First-principles data

compound, symmetry, case, method, VBM depth below vacuum [eV]
NiC2O4 (011), P2_1/c, "O-terminated, with O and C beneath, from the bulk band edges", r²SCAN+U, 8.24
monoclinic Y2O3, C2/m, "(100) surface, ending in YO over O, from the bulk band edges", HSE, 5.32
Cs6GaSb3 (cesium gallium antimonide), P2_1/m, "(10-1) face, Cs-terminated, with Cs and Ga beneath, from the bulk band edges", HSE, 2.48
Ru2Ge3, P-4c2, "(001) surface, ending in half a plane of Ru over 2 Ge, from the bulk band edges", r²SCAN, 4.07
double perovskite Sr2InOsO6 (010), -, "O-terminated, with O beneath, from the bulk band edges", r²SCAN, 5.04
MgVO3, Cmcm, "(110) surface, 9.3 Å film", GGA-PBEsol, 3.90
BaMnSbF, P4/nmm, "(100) surface, ending in BaMnSbF over BaMnSbF, from the bulk band edges", r²SCAN+rVV10, 3.57
CaMnO3, Pnma, "(001) surface, ending in 2 O over O, from the bulk band edges", r²SCAN+U, 6.65
SrBi2SnS6, R3, "(10-11) surface, ending in half a plane of S over Bi, S and S, from the bulk band edges", HSE, 5.99
CuMnCrO4 (copper manganese chromium oxide), Imma, "(001) face, Cu-terminated, with 2 O beneath, from the bulk band edges", HSE, 5.23
Cu2InAlSe3S (01-1), P1, "Se-terminated, with In beneath, from the bulk band edges", HSE, 5.85
CaNb2O6 (calcium niobium oxide), C2/m, "(001) face, O-terminated, with Nb, O and O beneath, from the bulk band edges", r²SCAN, 6.83
Zn2Ti3O8, P4332, "(210) surface, ending in O (out of TiO) over O, Zn, TiO3, Ti (out of TiO) and 3 O, from the bulk band edges", r²SCAN, 7.89
SrRuO3 (strontium ruthenium oxide), P2_1/m, "(001) face, O-terminated, with RuO beneath, from the bulk band edges", HSE, 5.77
Ca3TeSeS (10-10), P6_3mc, -, r²SCAN+rVV10, 4.37
CuPtBiS3 (copper platinum bismuth sulfide), P2_12_12_1, "(001) face, thickness t = 18.7 Å", r²SCAN+D3(BJ)-ATM+SOC, 5.03